DFT (r2SCAN) run on SnTa3B2 (space group P63/mmc) finished: DOS at the Fermi level (SOC included) = 0.34 per eV per atom